Simulation summary

With r2SCAN+rVV10, we obtain for the rubidium titanium fluoride Rb2TiF6 in P-3m1, No. 164 a magnetic moment of 0.00 μB per formula unit.